Crystal, Symmetry, Functional, Result
orthorhombic PbSnSSe, "Amm2, orthorhombic", rev-vdW-DF2, unit cell volume (8 atoms) 212.2 Å³
Bi2WO6, Pca21, vdW-DF2, volume of the conventional unit cell 554.8 Å³; number of atoms in the cell 36
FeCrSiGe, P21, GGA-PBEsol, unit cell volume 95.48 Å³; number of formula units Z 2; volume per atom 11.93 Å³
rhombohedral Bi3Sb2Br2, "R-3m, rhombohedral", r2SCAN+D4, "cell volume (hexagonal axes, 21 atoms) 693.4 Å³"